Calculations on Sr2NiRuO6 [Fm-3m] with r²SCAN+U yield a highest NQR line (O) of 1.26 MHz.
With r²SCAN+rVV10, we obtain for monoclinic BiAs3Se6 [P21/m] an elastic constant (C46) of 9.2 GPa.
Calculations on Y3FeIn [Pm-3m] with r²SCAN yield a volume of 26.9 Å³ per atom.
Calculations on CaYPd2P2 [P-3m1] with r²SCAN yield a states at the Fermi level of 0.20 per eV per atom.
Calculations on Rb3LiF4 [R-3c] with HSE06 yield a calculated least direct gap of 7.60 eV.
With r²SCAN+rVV10, we obtain for rhombohedral Rb3Np3ZrS8 [R-3m] a mean Bader charge (Rb) of 0.81 e, a mean Bader charge (Np) of 1.88 e, a mean Bader charge (Zr) of 2.19 e and a mean Bader charge (S) of -1.28 e.
With r²SCAN+rVV10, we obtain for orthorhombic RhSe [Cmcm] a resistivity times mean free path along worst axis of 16.9 ×10⁻¹⁶ Ω m².
Calculations on a (100)-oriented tetragonal Be18Si5C14 surface [P-4m2] with r²SCAN (remark: may be polar) yield a surface energy of 2.67 J/m².
With r²SCAN+rVV10, we obtain for rhombohedral ordered Cs0.5K0.5BaI3 [R3] a nearest neighbours (Ba–I) of 3.39 Å, a nearest neighbours (K–I) of 3.52 Å and a nearest neighbours (Cs–I) of 3.75 Å.
With HSE06, we obtain for Tl2In2CrCl6 [C2/m] a sizes of the largest moments within atomic spheres (Cr) of 3.46 μB.
With r²SCAN+rVV10, we obtain for Rh(111) covered by Ta2N(0001) a work of separation of 6.60 J/m², a shortest distance across of 2.42 Å and a contact potential of -0.343 eV.
With r²SCAN, we obtain for rhombohedral Sc4NiRu2In [R-3m] a calculated band gap of 0.00 eV.
With r²SCAN, we obtain for the (001) surface of LuB2C2 [P4/mbm] (ending in half a plane of Lu over B2C2) a surface energy of 1.73 J/m².
With r²SCAN, we obtain for AgCd [Pm-3m] an elastic constant (C11) of 92.2 GPa, an elastic constant (C12) of 86.2 GPa and an elastic constant (C44) of 50.7 GPa.
Calculations on electrons in tetragonal ordered Ba0.5Sr0.5AgSeF [P4mm] with r²SCAN + SOC yield a highest power factor over relaxation time (300 K) of 2.3 ×10¹⁰ W/(m K² s), a highest power factor over relaxation time (600 K) of 6.1 ×10¹⁰ W/(m K² s) and a highest power factor over relaxation time (900 K) of 10 ×10¹⁰ W/(m K² s).
Calculations on orthorhombic IrPdSi2 [Pmc21] with r²SCAN yield a plasma frequency of 3.81 eV, a rms Fermi velocity of 6.39 ×10⁵ m/s, a resistivity times mean free path of 23.3 ×10⁻¹⁶ Ω m², a lowest plasma frequency of 2.40 eV, a highest plasma frequency of 5.11 eV and a resistivity times mean free path along best axis of 13.8 ×10⁻¹⁶ Ω m².
Calculations on monoclinic K3CeY2Se6 [C2/m] with r²SCAN+rVV10 shifted to the HSE06 gap yield an onset of direct absorption at 1 per μm of 3.23 eV, a calculated onset above band gap of 0.40 eV, an onset of direct absorption at 10 per μm of 5.22 eV, a direct absorption at 589 nm of 0.00 per μm and an efficiency of an ideal solar cell 0.5 μm thick by direct absorption of 1.3 %.
With r²SCAN with HSE06 band edges, we obtain for Se on P's site in IrPTe [Pbca] (remark: further charges may be stable) a transition level above valence band (+1/0) of 1.50 eV and a transition level below conduction band (+1/0) of 0.03 eV.
Calculations on hexagonal LaZnGa [P63/mmc] with r²SCAN (remark: has imaginary modes; without LO-TO splitting) yield a highest zone-center phonon of 192 cm⁻¹.
Calculations on tetragonal Ba2GaBi4 [I4/mmm] with r²SCAN+rVV10 yield an absorption of a small sphere in water (400 to 700 nm) of 22 μm²/μm³ and an absorption of a small sphere in water (700 to 1350 nm) of 3.3 μm²/μm³.
Calculations on monoclinic Y2PdSn [P21/m] with r²SCAN yield a colour CIELAB (L*) of 77, a colour CIELAB (a*) of -1, a colour CIELAB (b*) of 13 and a colour CIELAB (C*) of 13.
Calculations on monoclinic Ba6Pt3Ag [P21/m] with r²SCAN yield a field gradient Vzz (Ag) of -2.24 ×10²¹ V/m² and a field gradient's asymmetry (Ag) of 0.23.
Calculations on orthorhombic TaMo3 [Immm] with HSE06 yield a volume of 16.0 Å³ per atom.
Calculations on orthorhombic TiW [Pmmn] with r²SCAN yield a bulk modulus of 188 GPa.
Calculations on Sc6IrAl3 [P21/m] with r²SCAN yield an elastic constant (C44) of 47.1 GPa, an elastic constant (C55) of 30.6 GPa, an elastic constant (C66) of 54.9 GPa, an elastic constant (C15) of -14.2 GPa, an elastic constant (C25) of 7.7 GPa and an elastic constant (C35) of 7.6 GPa.
Calculations on monoclinic VOF3 [Pc] (temperature: 300 K) with r²SCAN+rVV10 yield a median speed (heat carriers along the best direction) of 1.7 km/s and a median lifetime (heat carriers along the best direction) of 1.3 ps.
With r²SCAN with HSE06 band edges, we obtain for a Be monovacancy in hexagonal La3BeAlS7 [P63] (remark: further charges may be stable) a zero phonon line (electron capture at charge +2) of 1.89 eV, a relaxation energy (electron capture at charge +2) of 1.43 eV, a mean phonon energy (electron capture at charge +2) of 24 meV, a lower bound on the Huang Rhys factor (electron capture at charge +2) of 59.9 and a classical barrier to nonradiative capture (electron capture at charge +2) of 0.04 eV.
With r²SCAN+rVV10, we obtain for monoclinic AcGaSe3 [C2/m] a distance to the next valence band of 0.03 eV.
Calculations on monoclinic ordered Ba2SnTe2.8S1.2 [Pm] with r²SCAN+rVV10 yield a formation energy of -1.45 eV per atom.
Calculations on hexagonal Cu10Al3 [P63/m] with r²SCAN yield a plasma frequency of 6.92 eV, a rms Fermi velocity of 8.42 ×10⁵ m/s, a resistivity times mean free path of 9.38 ×10⁻¹⁶ Ω m², a lowest plasma frequency of 5.98 eV, a highest plasma frequency of 8.48 eV and a resistivity times mean free path along best axis of 6.60 ×10⁻¹⁶ Ω m².
With r²SCAN, we obtain for tetragonal Hf2MoCo [P4/mmm] a mean interband ε2 from 800 to 2500 nm of 41.
Calculations on C12H8O4S4 [C2221] (+1.2% biaxial strain in the (001) plane) with BLYP+D3 yield a calculated smallest direct gap of 1.587 eV.